Calculations on Ba3Ti3O12B2 [P-62m] with hybrid DFT (HSE06) yield a calculated E_gap of 3.7 eV.
With r2SCAN+rVV10, we obtain for PbReO4Cl [P63/m] a calculated E_gap of 3.5 eV.
With hybrid DFT (HSE06), we obtain for magnesium phosphide (Mg3P2) [P-4m2] a calculated E_gap of 2.4 eV. In the lab, Mg3P2 (Ia-3) shows a band gap of 1.6 eV (approximate value).
Calculations on Ba2CuHg intermetallic [Fm-3m] with DFT (r2SCAN) yield a calculated E_gap of 0.0 eV.
With hybrid DFT (HSE06), we obtain for cobalt chloride (CoCl) [Fm-3m] a calculated E_gap of 2.5 eV.
With r2SCAN+U, we obtain for calcium cobalt oxide (CaCo3O5) [Cmcm] a calculated E_gap of 0.8 eV.
With HSEsol, we obtain for copper gallium chloride (CuGaCl4) [C2/m] a calculated E_gap of 2.3 eV.
With hybrid DFT (HSE06), we obtain for Al4CO4 [Cm] a calculated E_gap of 4.7 eV.
Calculations on cesium lithium chromium telluride (Cs2Li3CrTe4) [P21/m] with DFT (r2SCAN) yield a calculated E_gap of 0.4 eV.
Calculations on Pb4SeS3 [Pm-3m] with HSE06@PBE yield a calculated E_gap of 0.6 eV.
With HSE06 with spin-orbit coupling, we obtain for sodium gold telluride (NaAuTe) [Pnma] a calculated E_gap of 1.6 eV.
Calculations on AlBP2 [R3m] (under uniaxial strain of +2% in the [11-20] direction, other dimensions fixed) with rev-vdW-DF2 yield a calculated E_gap of 0.4 eV.
With HSE06@PBE, we obtain for CaWO4 [I41/a] a calculated E_gap of 5.9 eV.
Calculations on Ba5PdAlPb intermetallic [Fmmm] with DFT (r2SCAN) yield a calculated E_gap of 0.0 eV.
With DFT-PBEsol, we obtain for Ti5Mo2C3N4 [Imm2] a calculated E_gap of 0.0 eV.
With HSE06@PBE, we obtain for GaBPSb [P3m1] (under uniaxial strain of -4.5% in the [0001] direction, other dimensions fixed) a calculated E_gap of 1.0 eV.